[PBEsol] CaPd2In in Fm-3m, No. 225: bulk modulus = 97 GPa
[r2SCAN] Mn3NiPt4 in I4/mmm: plasma frequency = 3.59 eV, rms Fermi velocity = 4.35 ×10⁵ m/s, resistivity times mean free path = 19.5 ×10⁻¹⁶ Ω m², lowest plasma frequency = 1.66 eV, highest plasma frequency = 4.24 eV, resistivity times mean free path along best axis = 14.6 ×10⁻¹⁶ Ω m²
[r2SCAN] Zr3O in R-3c, No. 167: electrons per atom (filled shells, Zr 4d) = 2.9, band centre from the Fermi level (filled shells, Zr 4d) = -1.66 eV, electrons per atom (filled shells, O 2p) = 4.8, band centre from the Fermi level (filled shells, O 2p) = -7.05 eV
[LDA] VCuGa2 in P4/mmm, No. 123: density of states within about 0.4 eV of the Fermi level = 0.456 states/eV per atom